| compound | space group | method | remark | result |
|---|---|---|---|---|
| Sc31AlO32(O2)16 | Cm | r2SCAN | - | net magnetic moment 0.00 μB per formula unit |
| RbAuS | #187 | r²SCAN+rVV10 | - | total spin moment per formula unit 0.00 μB |
| EuCdSn | #186 | r2SCAN | - | total magnetic moment per formula unit 7.02 μB |
| Na6BeO4 | P63mc | r2SCAN | - | total magnetic moment 0.00 μB/formula unit |
| LaPd5 | #191 | r2SCAN | - | total magnetization 0.00 μB per formula unit |
| CdTiSnS4Cl2 | #156 | r²SCAN+rVV10 | - | net moment 0.00 μB/formula unit |
| PuSi2 | #65 | HSE06 | doubtful: the cell isn't fully relaxed | total magnetic moment 0.00 μB per formula unit |
| Cs2WO3(TeO3) | #198 | HSE06 | - | magnetic moment 0.00 μB per formula unit |
| CoNi2Zn | P4/mmm | PBEsol | other calculations of this phase find no net moment | total magnetic moment per formula unit 2.44 μB |
| CsCeHgS3 | #63 | r²SCAN+rVV10 | - | net magnetic moment 0.00 μB/formula unit |
| Mg2Zn2Ti3O10 | #15 | HSE06 | - | total magnetization per formula unit 0.00 μB |
| Mg4Se3S | #65 | r²SCAN+rVV10 | - | total spin moment 0.00 μB/formula unit |
| ZnAl2As2Se | #36 | r²SCAN+rVV10 | - | total magnetization per formula unit 0.00 μB |
| CoIn2 | P4/mmm | r2SCAN | - | net moment 0.13 μB/formula unit |
| BaSe3S4 | #143 | PBEsol | - | total magnetic moment 0.00 μB per formula unit |
| PaAt4 | #12 | r²SCAN+rVV10 | - | magnetic moment 0.00 μB per formula unit |
| CrGa2Sb2 | Ibam | LDA | other calculations of this phase find no net moment | magnetic moment 1.90 μB per formula unit |
| Mn3OsIr8B4 | R3m | r2SCAN | the magnetic order is undecided | net moment 3.49 μB/formula unit |
| Au3InBi2 | #63 | r²SCAN+rVV10 | - | total magnetic moment per formula unit 0.00 μB |
| Zr4N5 | I4/m | r2SCAN | - | total magnetic moment 0.00 μB/formula unit |
| K2HfS3 | #15 | r2SCAN | - | net moment per formula unit 0.00 μB |
| Sc4NbCo5 | #123 | r2SCAN | other calculations of this phase find no net moment | net magnetic moment 2.59 μB per formula unit |
| MnSc2HfSe6 | #13 | r²SCAN+rVV10 | - | magnetic moment 0.00 μB per formula unit |
| BaTaN2 | #129 | r²SCAN+rVV10 | - | net moment per formula unit 0.00 μB |